K3BAs2 [P42/mnm, #136] | SCAN | unit-cell volume 404.2 Å³ | number of atoms in the cell 12
B2 thallous bromide | r2SCAN-L | unit-cell volume 64.32 Å³ | number of formula units Z 1
Na3AuO [Pm-3m] | MACE-MPA-0 (machine-learned potential) | unit-cell volume 102.4 Å³ | number of atoms in the cell 5
Ge5Si11 [Pm, #6] | DFT (PBEsol) | unit-cell volume 335.0 Å³ | number of formula units Z 1
Na2Co2C3O9 [Amm2, #38] | PBE+U | unit-cell volume 432.3 Å³ | number of formula units Z 2 | volume per atom 13.51 Å³
PtPdNi2Si4 [Pm] | DFT (PBEsol) | unit-cell volume (Z = 2) 212.6 Å³ | volume per atom 13.29 Å³
CsRb2P [Fm-3m] | r2SCAN meta-GGA | unit-cell volume (16 atoms) 594.4 Å³
KLiPu2S4 [Cmcm] | r2SCAN meta-GGA | unit-cell volume (32 atoms) 792.3 Å³
TaTiS2Se2 [C2/m] | DFT-LDA | unit-cell volume (12 atoms) 231.1 Å³
Ni4Br5Cl3 [P1, #1] | r2SCAN+rVV10 | unit-cell volume 268.7 Å³ | number of formula units Z 1
NpCd11 [Pm-3m, #221] | r2SCAN meta-GGA | unit-cell volume (Z = 3) 811.1 Å³
PbCu2 [I4/mmm, #139] | r2SCAN meta-GGA | unit-cell volume (Z = 2) 104.2 Å³
V6OsPd [Pm-3, #200] | r2SCAN meta-GGA | unit-cell volume 108.3 Å³ | number of formula units Z 1
Mg2CdBN3 [P63/mmc, #194] | DFT-LDA | unit-cell volume 188.4 Å³ | number of atoms in the cell 14 | volume per atom 13.46 Å³
SnPbSi4Ge6 [Pm, #6] | DFT (PBE) | unit-cell volume (Z = 1) 297.6 Å³
AgAu2InBi2 [P-4m2] | r2SCAN meta-GGA | unit-cell volume (6 atoms) 152.3 Å³ | volume per atom 25.38 Å³